DFT results

crystal, symmetry, system, theory, midgap formation energy [eV]
Sr2ZnP2, Cmc21, "Sr on Zn's site, in the growth that favours it most", r2SCAN+rVV10 with HSE06 band edges, 1.31
wurtzite-stannite Cu2CdSiS4, -, "Cu on the Cd site (Cu_Cd), at the allowed chemical potentials that minimize its formation energy", r2SCAN with HSE06 band edges, -0.09